We ran r2SCAN on a self-trapped hole in Be2SnSiAs4 [I-4] (remark: no self-trapped carrier was found) and found that its E_trap is 0.00 eV.

When a hole trapped by its own lattice distortion in barium magnesium bismuth antimonide Ba2MgBiSb [Cmc21] is calculated with r2SCAN+rVV10 (remark: no self-trapped carrier was found), the E_trap is 0.00 eV.

When a hole trapped by its own lattice distortion in indium aluminum arsenide In7AlAs8 [F-43m] is calculated with r2SCAN+rVV10 (remark: no self-trapped carrier was found), the E_trap is 0.00 eV.

We ran r2SCAN+rVV10 on electron self-trapping in mercury zinc telluride Hg2ZnTe3 [Cc] (remark: no self-trapped carrier was found) and found that its E_trap is 0.00 eV.

When electron self-trapping in silver zinc aluminum fluoride AgZnAlF6 [P-31c] is calculated with r2SCAN (remark: no self-trapped carrier was found), the E_trap is 0.00 eV.

When electron self-trapping in Ba2SrSeO6 [Fm-3m] is calculated with r2SCAN, the E_trap is 0.89 eV, the energy level below the conduction band minimum is 2.35 eV and the lattice distortion energy is 1.46 eV.

When a self-trapped electron in Sr4O(SeO3)Se2 [Pm] is calculated with r2SCAN, the E_trap is 0.39 eV, the energy level below the conduction band minimum is 2.18 eV, the lattice distortion energy is 1.79 eV and the migration barrier is 0.27 eV.

We ran r2SCAN on a self-trapped electron in thortveitite-type Sc2Ge2O7 [C2/m] (remark: The perfect crystal gains by a distortion that a defect or a carrier set off in another calculation, so it is probably unstable at 0 K, and these numbers are for the undistorted form) and found that its E_trap is 1.15 eV, its energy level below the conduction band minimum is 3.70 eV, its lattice distortion energy is 2.46 eV and its migration barrier is 1.15 eV.

When a self-trapped electron in Ti3W(PO4)6 [R3] is calculated with r2SCAN, the E_trap is 0.80 eV, the energy level below the conduction band minimum is 1.64 eV and the lattice distortion energy is 0.84 eV.

We ran r2SCAN on a self-trapped hole in orthorhombic BaF2 [Pnma] and found that its E_trap is 1.56 eV, its trap level above the valence band edge is 4.34 eV, its lattice distortion energy is 2.78 eV and its migration barrier is 0.58 eV.

We ran r2SCAN on a hole trapped by its own lattice distortion in strontium indium oxide Sr2In2O5 [C2/m] and found that its E_trap is 0.55 eV, its trap level above the valence band edge is 1.39 eV, its lattice distortion energy is 0.84 eV and its migration barrier is 0.24 eV.

When electron self-trapping in Sr2Bi2O2Se3 [C2/m] is calculated with r2SCAN (remark: no self-trapped carrier was found), the E_trap is 0.00 eV.